DFT results

formula, space group, system, theory, result
rhombohedral BaSrIrMg intermetallic, No. 160, +2.4% biaxial strain in the (0001) plane, vdW-DF2, "near-Fermi-level density of states (DOS, window half-width ≈ 0.2 eV) 0.724 states/eV per atom; mean magnitude of the group velocity on the Fermi surface 3.871 10⁵ m/s"
cubic HfRuRhGa intermetallic, No. 216, +4.5% biaxial strain in the (001) plane, r2SCAN meta-GGA, "near-Fermi-level density of states (DOS, window half-width ≈ 0.2 eV) 0.169 states/eV per atom; mean magnitude of the group velocity on the Fermi surface 3.831 10⁵ m/s; energy difference ΔE with respect to the unstrained lattice 68.94 meV/atom; mean biaxial stress (tension positive) 15.32 GPa"
rhombohedral hafnium tin carbide Hf₆SnC(11-20) surface, No. 148, 12.7 Å film, r2SCAN meta-GGA, "near-Fermi-level density of states (DOS, window half-width ≈ 0.2 eV) 0.793 states/eV per atom"
tetragonal yttrium lutetium aluminum oxide Y₂LuAlO, No. 123, at 10 GPa, vdW-DF2, "near-Fermi-level density of states (DOS, window half-width ≈ 0.2 eV) 0.572 states/eV per atom"